Computed values

PET-OMat-S (machine-learned potential) gives PdNi6 (space group C2/m) an E_form of 0.0 eV/atom.